When Cr₃Ge/GaN(0001) is calculated with r2SCAN with HSE06 band edges (remark: this method failed its lab check), the n-type Schottky barrier is 0.59 eV and the p-type Schottky barrier is 2.56 eV.